hybrid DFT (HSE06) predicts that Ba3STeSe (P2/m) (1 + 1 superlattice) has an average nearest-neighbor distance around Se (CN = 6) of 3.375 angstrom and an average nearest-neighbor distance around Te (CN = 6) of 3.413 angstrom.
r²SCAN+U predicts that Ca₃Fe₂TiO₈ (#4) has a stiffness coefficient c44 of 75.8 GPa, a stiffness coefficient c55 of 77.5 GPa, a stiffness coefficient c66 of 61.6 GPa, a stiffness coefficient c15 of 0.3 GPa, a stiffness coefficient c25 of -2.5 GPa and a stiffness coefficient c35 of -0.6 GPa.